Q: What does r2SCAN shifted to the HSE06 gap give for monoclinic wolframite scandium niobate?
A: The energy at which direct absorption first reaches 1 per micrometre is 5.22 eV, the calculated offset of the absorption onset above the band gap is 0.09 eV, the energy at which direct absorption first reaches 10 per micrometre is 5.45 eV, the α_direct at λ = 589 nm is 0.00 per μm and the ideal PCE at 0.5 μm absorber thickness (direct transitions only) is 0.0 %.

Q: What does r2SCAN give for a melilite-type MgBa₂Ge₂O₇(101) slab (terminated by O (out of GeO), with Ba, 2 O, Ge (out of GeO) and MgO beneath)?
A: The change in distance of the outermost O atoms from the slab midplane on relaxation is -0.12 Å.